We ran r²SCAN+rVV10 on KPrGeS4 (P2_1) and found that its effective mass of holes in the b direction is 0.31 m₀, its hole effective mass at 5 degrees from the crystallographic a direction is 4.4 m₀ and its effective hole mass along a direction tilted 5° from the normal to the a–b plane is 21 m₀.